Calculated properties

Li$_3$AuS$_2$ (Ibam) was studied in r2SCAN+rVV10, where its unit cell volume equals 403.7 Å³ and its number of atoms in the cell equals 24. Within Stillinger-Weber (force field), Cd$_3$SSe$_2$ (R3) is found to have a unit cell volume (hexagonal axes, 36 atoms) of 961.2 Å³. InS (Pnnm) was studied in r²SCAN, where its conventional cell volume equals 199.0 Å³, its number of atoms in the cell equals 8 and its volume per atom equals 24.88 Å³. Ba$_5$Ga (P4/mmm) was studied in r²SCAN, where its unit cell volume equals 328.4 Å³ and its number of atoms in the cell equals 6. Y2ZnCu (Fm-3m) was studied in PBEsol, where its volume of the conventional unit cell equals 327.8 Å³ and its number of formula units Z equals 4. B6N3As2P (P31m) was studied in LDA, where its unit cell volume equals 109.8 Å³, its number of formula units Z equals 1 and its volume per atom equals 9.150 Å³. Within HISS, In$_2$Ge$_2$Ga$_2$TeSe$_5$ (Amm2) is found to have a conventional cell volume of 569.6 Å³ and a number of atoms in the cell of 24. CeCoAs (F$\bar{4}$3m) was studied in PBE, where its unit-cell volume (12 atoms) equals 233.0 Å³. InGa4PSb4 (R3m) was studied in PBEsol, where its unit cell volume (hexagonal axes) equals 839.5 Å³ and its number of formula units Z equals 3. InScNP (R3m) was studied in PBEsol, where its cell volume V (hexagonal axes) equals 230.7 Å³, its number of atoms in the cell equals 12 and its volume per atom equals 19.23 Å³. Mg$_5$Te$_4$S (I$\bar{4}$m2) was studied in r2SCAN+rVV10, where its cell volume V equals 617.2 Å³ and its number of formula units Z equals 2. Within r²SCAN, SrO$_2$ (I4/mmm) is found to have a unit cell volume (6 atoms) of 83.52 Å³. Within optB88-vdW, CsKMgSe$_2$ (I$\bar{4}$m2) is found to have a conventional cell volume (Z = 2) of 342.4 Å³ and a volume per atom of 34.24 Å³. Within PET-OMat-S+D3(BJ) (machine-learned potential), Zr3Si3N8 (P-6) is found to have a volume of the conventional unit cell (14 atoms) of 188.4 Å³ and a volume per atom of 13.46 Å³. Within SOGGA, TaNbSi3As (Cm) is found to have a cell volume of 193.6 Å³, a number of formula units Z of 2 and a volume per atom of 16.13 Å³. MnFeCr$_4$S$_8$ (F$\bar{4}$3m) was studied in SevenNet-0 (machine-learned potential) (remark: not the ground state), where its conventional cell volume equals 1002 Å³, its number of atoms in the cell equals 56 and its volume per atom equals 17.90 Å³.